BaSr3Ti4O12 (No. 123) by r²SCAN with the gap of HSE06, with independent particles → film extinction coefficient at 633 nm 0.00, real part of the film's complex refractive index at 633 nm 2.32